Calculated properties

derived from diffusion Monte Carlo on cohesion (with LDA's fixed nodes) and from the RPA on formation and cohesion (on r2SCAN's orbitals) predicts that B₂₄C₃O₂ (space group Cm) has a shortfall of the RPA's cohesive energy of 0.41 eV per atom.

derived from diffusion Monte Carlo on cohesion (with LDA's fixed nodes) and from the RPA on formation and cohesion (on r2SCAN's orbitals) predicts that LiClO4 (space group Pnma) has a shortfall of the RPA's cohesive energy of 0.22 eV per atom.